DFT results

According to r²SCAN, Cu$_{16}$MgY$_{2}$ [R3m] has an average volume per atom of 13.7 Å3/atom.
According to r²SCAN, Mo$_{3}$V$_{3}$Ta$_{2}$ [Immm] has a stiffness coefficient c$_{44}$ of 89.7 GPa, a stiffness coefficient c$_{55}$ of 73.0 GPa and a stiffness coefficient c$_{66}$ of 15.6 GPa.
According to r²SCAN, Y2Ru5ZnB2 [P4/mbm] has an energy width ΔE of the hyperbolic window of 0.00 eV and a mean imaginary part of the interband dielectric function from 800 to 2500 nm of 43.
At the r2SCAN+rVV10 level, Fm-3m BaF2(111) on Fm-3m CaF2(111) shows a work of interfacial separation of 0.457 J/m2, a shortest distance across the interface of 2.20 angstrom and an interfacial dipole shift of -0.357 eV.
According to r²SCAN, Ti6VAl5 [P2/m] has a stiffness coefficient c$_{46}$ of 37.5 GPa.
At the r²SCAN level, Ga$_{5}$Fe$_{2}$Y$_{4}$ [P2/m] shows a stiffness coefficient c$_{44}$ of 48.7 GPa, a stiffness coefficient c$_{55}$ of 30.6 GPa, a stiffness coefficient c$_{66}$ of 44.3 GPa, a stiffness coefficient c$_{15}$ of -11.0 GPa, a stiffness coefficient c$_{25}$ of 0.7 GPa and a stiffness coefficient c$_{35}$ of -0.7 GPa.
At the HSE06 level, K2C2 [I41/acd] shows a computed smallest direct gap of 4.55 eV and a theoretical density of 1.61 g/cm^3. When it is measured, the density is 1.62 g/cm³ (X-ray).
At the r²SCAN level, Al$_{6}$MnTi [P4/mmm] shows a CIELAB lightness L* of 82, an a* (CIELAB colour) of -3, a CIELAB b* of 1 and a CIELAB chroma of 3.
According to r²SCAN, Ta6MnAl6 [R-3m] has a bulk modulus of 173 GPa.
According to r²SCAN, La$_{2}$SeSF$_{2}$ [P4mm] (for T = 600 K) has a median MFP of heat-carrying phonons of 9.6 nm, a thermal-conductivity-weighted median phonon group velocity of 2.5 km/s and a thermal-conductivity-weighted median phonon lifetime of 3.5 ps.
According to r²SCAN, a zirconium–carbon defect pair (Zr$_\text{Al}$–C$_\text{N}$) in AlN has a metastable (3+/2+) CTL above the VBM of -0.64 eV.
According to r2SCAN+rVV10, Sn$_{4}$SiSe$_{6}$ [Cc] has an electron effective mass at 11° from the a axis of 0.94 m_0, a b-axis electron effective mass of 1.4 m_0 and a m$_{e}$* (11° from c*) of 2.2 m_0.
According to r2SCAN with HSE06 band edges, phosphorus incorporated on the sulfur sublattice (P$_\text{S}$) in Ir$_{2}$S$_{3}$ [Pbcn] (growth environment most conducive to this defect, lattice site 4c (0, 0.55, 0.25)) has a defect formation energy at mid-gap of 0.98 eV.
According to r²SCAN, double perovskite ScBa$_{2}$SbO$_{6}$ has an electron occupation of the 5p subshell per antimony atom of 1.1, an occupied Sb 5p band centre relative to the VBM of -4.24 eV, an electron occupation of the 2p subshell per oxygen atom of 5.2 and an occupied O 2p band centre relative to the VBM of -1.79 eV.
According to r²SCAN, Ga$_{4}$Au$_{5}$Pd [C2/m] has a CIELAB lightness L* of 84, an a* (CIELAB colour) of 3, a CIELAB b* of 3 and a CIELAB chroma of 4.
According to r²SCAN, arsenic incorporated on the germanium sublattice (As$_\text{Ge}$) (next to 4 Ir and 2 Pt) in PtIr$_{3}$Ge$_{4}$ [Pm] (1 out of 16) has a cell length a of 5.569 angstrom, a cell length b of 3.613 angstrom, a unit-cell edge length c of 6.275 angstrom, an average of the 6 shortest interatomic distances from the doping site of 2.541 angstrom and an atomic volume change ΔΩ/Ω$_{0}$ of 0.117 %.
According to r²SCAN, Ga$_{2}$Pt$_{3}$Y [P6/mmm] has an Y 4d contribution to N(E$_{F}$) in states per eV per Y atom of 0.39, a Pt 5d contribution to N(E$_{F}$) in states per eV per Pt atom of 0.20, a Ga 4s contribution to N(E$_{F}$) in states per eV per Ga atom of 0.026 and a Ga 4p contribution to N(E$_{F}$) in states per eV per Ga atom of 0.22.
According to r²SCAN, K$_{3}$B$_{6}$O$_{10}$Br [R3m] has a Frohlich constant for electrons of 2.40, an electron polaron stabilization energy of 154 meV, an effective mass of the electron polaron of 0.82 m_0, a Fröhlich α (holes) of 13.5 and a mean energy of the longitudinal polar phonons of 62 meV.
According to r²SCAN, ordered Cd$_{0.8}$Mg$_{0.2}$S$_{0.2}$Te$_{0.8}$ [Cm] has an E$_{form}$ of -0.71 eV per atom.
At the r²SCAN level, Nb2V3P2 [C2/m] shows an ε$_{2}$^inter(0.5 eV) of 85, an ε$_{2}$^inter(0.75 eV) of 51, an ε$_{2}$^inter(1 eV) of 45, an ε$_{2}$^inter(1.25 eV) of 39, an ε$_{2}$^inter(1.5 eV) of 33 and an ε$_{2}$^inter(2 eV) of 24.
According to r2SCAN+rVV10, TlCaCl3 [Cmcm] has a Ca–Cl nearest-neighbor distance of 2.70 angstrom and a Tl–Cl nearest-neighbor distance of 3.14 angstrom.
At the r²SCAN level, BiCdO3 [R3] (remark: without LO-TO splitting) shows a maximum zone-center phonon frequency (no LO-TO splitting) of 574 cm⁻¹.
According to SevenNet-l3i5 (machine-learned potential), Rb$_{2}$KCs$_{3}$O$_{6}$ [Imm2] (+1.2% (001) biaxial strain) has an E(ε) − E(0) of 1.069 meV per atom and a mean in-plane normal stress in the tension-positive convention of 0.556 GPa.
At the BLYP level, neutral antisite tellurium on the antimony sublattice (Te$_\text{Sb}$) in AcNa$_{2}$SbTe$_{4}$ [P2/m] (32-site supercell, all Δμ = 0 relative to the elemental phases) (remark: doubtful: it includes the strain energy of another functional's geometry) shows a defect formation energy of 1.29 eV.
According to r²SCAN, GaAg$_{2}$Ca$_{4}$ [R-3m] has a Ca–Ag nearest-neighbor distance of 3.11 angstrom and a Ca–Ga nearest-neighbor distance of 3.14 angstrom.
According to PBEsol, GaZr$_{5}$HfSb$_{2}$ [Amm2] (-3% (001) biaxial strain) has an electronic DOS in a window of about ±0.2 eV centered on the Fermi energy of 0.340 states/eV per atom, an E(ε) − E(0) of 26.66 meV per atom and a mean in-plane normal stress in the tension-positive convention of -6.852 GPa.
According to r2SCAN+rVV10, Y$_{3}$Sb$_{2}$S [P-3m1] has a bulk modulus of 74 GPa.
At the r2SCAN+rVV10 level, ZnNaRb$_{2}$As$_{2}$ [Ibam] shows a site-projected magnetic moment of As of 0.19 Bohr magnetons.
According to r²SCAN, Cu$_{2}$YbLa$_{3}$O$_{8}$ [P4mm] has an electron effective mass m* of 0.78 m_0.
At the HSE06 level, AlNaRb$_{2}$Sb$_{2}$ [Ibam] shows a computed band gap of 1.71 eV.
According to PBEsol, GaIrHfMg [F-43m] has a bulk modulus of 143 GPa.
According to r2SCAN+rVV10, Ba5La3Te8 [R-3m] has a DOS at the Fermi level (SOC included) of 0.44 per eV per atom.